Simulation summary

Calculations on rock-salt titanium nitride (No. 225) (biaxially strained by +1% in the (110) plane) with r2SCAN yield an electron-phonon resistivity at 300 K of 18.3 μΩ-cm. Experimentally, unstrained TiN (Fm-3m) has a resistivity of 21.7 μΩ cm (bulk).